formula  symmetry  functional  result
orthorhombic Tc2Zr3Ge3  Cmcm  DFT (r2SCAN)  cell volume (Z = 4) 573.4 Å³; volume per atom 17.92 Å³
PbSc2Te3Se  Pnma  DFT (r2SCAN)  unit cell volume (Z = 4) 825.2 Å³
monoclinic In2AlGaSb4  Cm  DFT (PBEsol)  unit-cell volume 505.6 Å³; number of formula units Z 2
CuAuGaAlTe4  I-4  DFT (r2SCAN)  cell volume V (16 atoms) 458.2 Å³
cubic Ga4SbP3  P-43m  PET-OMat-S (machine-learned potential)  unit cell volume 184.0 Å³; number of formula units Z 1
orthorhombic Sn2PbBaO6  Pmm2  PBE+U  unit-cell volume (10 atoms) 148.6 Å³
CaYIr2Ga  Imm2  DFT (r2SCAN)  conventional cell volume 201.6 Å³; number of formula units Z 2
hexagonal BeNaAs  P-6m2  DFT (r2SCAN)  unit cell volume (3 atoms) 56.88 Å³
rhombohedral YScO2  R-3m  PBEsol+U  unit cell volume (hexagonal axes) 183.4 Å³; number of atoms in the cell 12
monoclinic Ba4SiGe3  Cm  MACE-MPA-0 (machine-learned potential)  unit cell volume 530.9 Å³; number of formula units Z 2
monoclinic Ca3Al2GaSi2NbO14  C2  DFT (r2SCAN)  conventional cell volume (Z = 2) 552.4 Å³
monoclinic Ni3CoSi4  Pm  SevenNet-l3i5 (machine-learned potential)  unit cell volume 96.46 Å³; number of formula units Z 1
CuAu-ordered GaInP2  P-4m2  MACE-MPA-0 (machine-learned potential)  unit cell volume 95.10 Å³; number of atoms in the cell 4
trigonal Ca2Cl3Br  P3m1  PBE+D4  cell volume V 172.3 Å³; number of formula units Z 1
trigonal Hg2MgPAs  P3m1  TPSS  cell volume (Z = 1) 110.4 Å³
tetragonal PtRu  P4/mmm  r²SCAN-L  volume of the unit cell 29.36 Å³; number of atoms in the cell 2